tetragonal Rb₄TlF₅ (I4, no. 79)
functional: HSE06+BSE
binding energy of the lowest direct exciton: 1.647 eV
energy of the lowest bright exciton: 4.263 eV
refractive index at 589 nm with excitons: 1.718

monoclinic SrAsH (P2₁/m, no. 11), neutral Vac_{Sr} defect, 48 atoms per supercell
functional: r2SCAN
mean outward shift of the defect site's first shell of neighbours: -0.377 Å
largest shift of a host atom: 0.419 Å

trigonal HfTi₂Te₆ (P-31m, no. 162)
functional: HSE06
computed band gap: 0.00 eV

Au3AgZn2 (P4/mmm)
functional: r2SCAN
remark: doubtful: the k-mesh, or the interpolation on it, may be too coarse
lattice constant a: 3.109 Å
lattice constant c: 10.07 Å

monoclinic Zr₃CoGa (C2/m, no. 12)
functional: r2SCAN
electrons per atom (filled shells, Ga 4p): 2.5
band centre from the Fermi level (filled shells, Ga 4p): -2.35 eV

monoclinic MgCd₂UO₆ (P2₁/c, no. 14)
functional: r2SCAN
energy above hull: 11 meV/atom
cohesive energy: 5.07 eV/atom
density: 7.77 g/cm³
formation energy with spin-orbit coupling: -2.455 eV/atom

orthorhombic ThFe₄P₂ (Pnnm, no. 58)
functional: r2SCAN
nearest neighbours (Fe–P): 2.26 Å
nearest neighbours (Fe–Fe): 2.42 Å
nearest neighbours (Th–P): 2.95 Å

monoclinic K₃Yb(PO₄)₂ (C2/m, no. 12)
functional: r2SCAN
electron density of states mass: 13 m_e
effective density of conduction states at 300 K: 1.1e+21 per cm³
distance to the next conduction band of its spin: 4.60 eV
distance to the conduction bottom of the other spin: 4.60 eV
hole mass: 6.4 m_e
hole density of states mass: 3.4 m_e